r²SCAN+rVV10 gives C17H15IO2S (P-1) a mean electron mass of 7.30 electron masses.